When aluminum on the sulfur site (Al_S) in magnesium thioaluminate (space group Pnma) (4c position, (x, y, z) = (0.07, 0.25, 0.77)) is calculated with DD-RSH-CAM (remark: further charges may be stable), the charge-state transition level (3+/2+) referenced to the VBM is 2.29 eV, the charge-state transition level (3+/2+) under the CBM is 2.44 eV, the charge-state transition level (2+/+) referenced to the VBM is 2.40 eV, the charge-state transition level (2+/+) under the CBM is 2.33 eV, the charge-state transition level (+/0) referenced to the VBM is 3.22 eV and the charge-state transition level (+/0) under the CBM is 1.52 eV.